formula  symmetry  system  method  result
Ta4SiC  No. 10  -  rev-vdW-DF2  density of states within about 0.4 eV of the Fermi energy 0.452 states/eV per atom
NbW3S8  No. 6  -  LDA  density of states within about 0.4 eV of the Fermi energy 0.290 states/eV per atom
PtNiSi2  No. 6  under biaxial strain of +1.6% in the (001) plane  LAK  density of states within about 0.4 eV of the Fermi energy 0.260 states/eV per atom
Ta2W3  P4/mmm  -  r2SCAN+SOC  density of states within about 0.4 eV of the Fermi energy 0.593 states/eV per atom
Y5Nb2O12  C2/m  -  SOGGA  density of states within about 0.4 eV of the Fermi energy 0.081 states/eV per atom
Y2Fe3Al  No. 194  -  HSE06  density of states within about 0.4 eV of the Fermi energy 0.607 states/eV per atom; spin polarization near EF -38.40 %; maximum site-projected spin moment 3.009 Bohr magnetons
Ta2Te2Se3S3  Pm  1 + 1 superlattice  r2SCAN  density of states within about 0.4 eV of the Fermi energy 0.280 states/eV per atom
Sr2Pt4NiGa3  No. 115  V_Ga× (5-fold site), 30 atoms per supercell  PBEsol  density of states within about 0.4 eV of the Fermi energy 0.526 states/eV per atom